Simulation summary

Within the study of a defect (r2SCAN+rVV10, along one configuration coordinate), the point defect Pt_Ag in HgAg2GeTe3S in Cm, #8 is found to have a full width at half maximum of the defect emission at room temperature of 0.21 eV and a Huang–Rhys parameter S of the defect center of 9.5. Within the study of a defect (r2SCAN, along one configuration coordinate), the point defect Sb_Sn in SnS2 in Fd-3m, #227 is found to have a full width at half maximum of the defect emission at room temperature of 0.38 eV and a Huang–Rhys parameter S of the defect center of 14.1. As on Ti's site in Pb8Zr5Ti3O24 in Pm was studied in the study of a defect (r2SCAN, along one configuration coordinate), where its full width at half maximum of the defect emission at room temperature equals 0.71 eV and its Huang–Rhys parameter S of the defect center equals 17.7.